Calculated properties

We ran r2SCAN on GaCdLi (Pnma) and found that its net magnetic moment μ is 0.00 Bohr magnetons per atom.
We ran r²SCAN+rVV10 on VS$_2$ (P31m) (remark: the magnetic order is undecided) and found that its net magnetic moment μ is 0.33 Bohr magnetons per atom.
We ran r²SCAN+U on La2CoGaO6 (R-3) and found that its net magnetic moment μ is 0.00 Bohr magnetons per atom.
We ran r2SCAN on PdGd$_2$BaO$_5$ (P4/mbm) and found that its net magnetic moment μ is 0.00 Bohr magnetons per atom.
We ran HSE06 on WAcN$_3$ (Amm2) and found that its net magnetic moment μ is 0.00 Bohr magnetons per atom.
We ran r²SCAN+rVV10 on Zr2AlSb2 (P21) and found that its net magnetic moment μ is 0.00 Bohr magnetons per atom.
We ran WC on L12 Ni$_3$Pt (+2% biaxial strain in (111), no Poisson relaxation) and found that its net magnetic moment μ is 0.61 Bohr magnetons per atom. In experiments on unstrained Ni3Pt (Cu3Au type (L1_2), ordered, Pm-3m), the saturation moment per atom is 0.38 μB (annealed, ordered; extrapolated to 0 K).
When TcIn$_{15}$Se$_{16}$S$_8$ (P1) is calculated with r²SCAN+rVV10 (remark: the magnetic order is undecided), the net magnetic moment μ is 0.10 Bohr magnetons per atom.
We ran PBEsol on CrCo2Ge (P4/mmm) (-1.6% biaxial strain in the (110) plane) and found that its net magnetic moment μ is 1.00 Bohr magnetons per atom.
We ran r2SCAN on W$_3$Nb (Fm-3m) and found that its net magnetic moment μ is 0.00 Bohr magnetons per atom.
When Ru$_4$Co$_8$Nb$_3$Hf (Pm-3m) is calculated with AM05, the net magnetic moment μ is 0.70 Bohr magnetons per atom.
When LaVN3 (P21/c) is calculated with r2SCAN, the net magnetic moment μ is 0.00 Bohr magnetons per atom.